Compound, System, Theory, Remark, Result
amorphous Hf2Si2N2O5, Al substitutional on Si, HSE, this method failed its lab check in oxides; a learned potential made the glass; the carrier often lies away from the defect, "σ[ε(0/-1)] over sites, level referenced to the VBM 0.23 eV"
amorphous AlN, As substitutional on Al, HSE, this method failed its lab check in oxides; a learned potential made the glass, "σ[ε(+2/+1)] over sites, level referenced to the VBM 0.46 eV; σ[ε(+1/0)] over sites, level referenced to the VBM 0.48 eV; σ[ε(0/-1)] over sites, level referenced to the VBM 0.28 eV; σ[ε(+2/0)] over sites, level referenced to the VBM 0.44 eV"
amorphous LaAlO3, O vacancy, HSE, this method failed its lab check; a learned potential made the glass, "σ[ε(+2/+1)] over sites, level referenced to the VBM 0.67 eV; σ[ε(+1/0)] over sites, level referenced to the VBM 0.73 eV; σ[ε(0/-1)] over sites, level referenced to the VBM 0.23 eV; σ[ε(-1/-2)] over sites, level referenced to the VBM 0.33 eV; σ[ε(+2/0)] over sites, level referenced to the VBM 0.63 eV; σ[ε(0/-2)] over sites, level referenced to the VBM 0.14 eV"
amorphous Al2O3, holes trapped by the film itself, HSE, this method failed its lab check; a learned potential made the glass, "σ[ε(+2/+1)] over sites, level referenced to the VBM 0.48 eV; σ[ε(+1/0)] over sites, level referenced to the VBM 0.25 eV; σ[ε(+2/0)] over sites, level referenced to the VBM 0.27 eV"
amorphous La2O3, interstitial B, HSE, this method failed its lab check; a learned potential made the glass, "σ[ε(+3/+1)] over sites, level referenced to the VBM 0.13 eV"
amorphous Ta2O5, interstitial Ni, HSE, this method failed its lab check; a learned potential made the glass, "σ[ε(+3/+2)] over sites, level referenced to the VBM 0.35 eV; σ[ε(+2/+1)] over sites, level referenced to the VBM 0.43 eV; σ[ε(+1/0)] over sites, level referenced to the VBM 0.30 eV"
amorphous HfO2, Y on Hf's site, HSE, this method failed its lab check; a learned potential made the glass, "σ[ε(0/-1)] over sites, level referenced to the VBM 0.20 eV"
amorphous GeO2, interstitial Ag, HSE, this method failed its lab check; a learned potential made the glass, "σ[ε(+2/+1)] over sites, level referenced to the VBM 0.21 eV; σ[ε(+1/0)] over sites, level referenced to the VBM 0.18 eV; σ[ε(0/-1)] over sites, level referenced to the VBM 0.54 eV; σ[ε(+1/-1)] over sites, level referenced to the VBM 0.28 eV"